Formula  Space group  Case  Theory  Remark  γ_surf [J/m²]
Zn2Sr3Ba  C2/m  (110) surface plane, 8.6 Å thin film  r2SCAN  -  0.5
CdBeSi2As4  I-4  (110) surface plane  r2SCAN  -  0.7
Mn3YB2  P6/mmm  (11-20) surface plane  r2SCAN  -  2.1
Ti2Sc2O7  Fd-3m  (331) surface plane  r2SCAN  -  1.0
NiZnYGe2  I-4m2  (100) surface plane, 8.0 Å thin film  BEEF-vdW  doubtful: it includes the strain energy of another functional's geometry  1.2
Sb2AsTe  R-3m  (10-11) surface plane  r2SCAN+rVV10  perhaps lowered by a distortion  0.3
Fe2ZrSiC  Cmcm  (112) surface plane  r2SCAN  -  1.9
Al2In3AsSb4  C2  (100) surface plane, 5.0 Å thin film  PET-OMAD-S+D3(BJ) (machine-learned potential)  -  1.0
VRb3Se4  Pnma  (120) surface plane  r2SCAN+rVV10  -  0.3
AuHgTeF  P21/m  (110) surface plane  r2SCAN  -  0.3